DFT results

## AlIrF6 (space group R-3)
r²SCAN results
bulk modulus divided by modulus of rigidity: 1.23
longitudinal speed of sound: 4.26 km s⁻¹
shear wave velocity: 2.66 km s⁻¹
mean sound speed: 2.93 km s⁻¹
Debye temperature: 389 K
glass limit of κ$_{lat}$: 1.1 W/mK